With r2SCAN+U shifted to the HSE06 gap, we obtain for Sr2MnPaO6 in I4/mmm a n(E ⊥ c) at 589 nm of 2.10 and a refractive index for 589 nm light polarised parallel to the c-axis of 2.00.
Calculations on CsAuS₃ in C2/c with r2SCAN+rVV10 shifted to the HSE06 gap yield a refractive index at 589 nm for light polarized along b of 2.25, a refractive index at 589 nm at 5° to the c axis of 2.31 and an index of refraction at 589 nm approximately perpendicular to the bc-plane of 2.63.